First-principles data

Q: What does GGA-PBEsol give for BaCuInH6 (space group F-43m)?
A: The unit cell volume (Z = 4) is 452.5 Å³.

Q: What does r²SCAN give for Cs2NaSbF6 (space group Fm-3m)?
A: The unit cell volume is 747.2 Å³ and the number of formula units Z is 4.

Q: What does rev-vdW-DF2 give for GeBiSbTe4 (space group R3m)?
A: The cell volume (hexagonal axes) is 669.9 Å³, the number of formula units Z is 3 and the volume per atom is 31.90 Å³.

Task: estimate the optB88-vdW result for TiSn2NbTe8 (space group P3m1).
Answer: volume of the unit cell (Z = 1) 376.8 Å³

Task: estimate the HSE result for Ca3SrO4 (space group R-3m).
Answer: volume of the unit cell (hexagonal axes, 24 atoms) 350.4 Å³

Q: What does r²SCAN give for Na2Gd3VW4O20 (space group I-4)?
A: The volume of the conventional unit cell is 1530 Å³ and the number of formula units Z is 4.

Task: estimate the r²SCAN result for Mo2Si (space group P-31m).
Answer: unit-cell volume (9 atoms) 158.3 Å³

Q: What does r2SCAN+rVV10 give for Bi2PbTeS3 (space group R-3m)?
A: The volume of the unit cell (hexagonal axes) is 1181 Å³ and the number of formula units Z is 6.